First-principles data

Within r2SCAN, tetragonal Tm5Co4Ge10 (space group P4/mbm) is found to have an EFG tensor eigenvalue Vzz for Co of 3.22 ×10²¹ V/m², a cobalt electric field gradient (EFG) asymmetry parameter of 0.56, a magnitude of e²qQ/h at the Co site of 32.7 MHz and a highest ν_NQR(Co) of 6.77 MHz.

V3W3Mo2 (space group Immm) was studied in r2SCAN, where its EFG tensor eigenvalue Vzz for Mo equals -1.57 ×10²¹ V/m², its molybdenum electric field gradient (EFG) asymmetry parameter equals 0.26, its magnitude of e²qQ/h at the Mo site equals 0.833 MHz and its highest ν_NQR(Mo) equals 0.246 MHz.